DFT results

Formula, Symmetry, Case, Functional, Remark, Highest phonon wavenumber at q = 0 (without LO–TO splitting) [cm^-1]
As3Ga6P2Sb, P-4m2, ε_biax = +3% in the (001) plane, DFT-r2SCAN, without LO-TO splitting, 341
GaAlP2, P-4m2, -1.5% uniaxial strain along [100], DFT-PBEsol, without LO-TO splitting, 438
AsGaIn3Sb3, R3m, -, DFT-PBEsol, without LO-TO splitting, 208
AsLaNi, I41md, -, DFT-r2SCAN, without LO-TO splitting, 240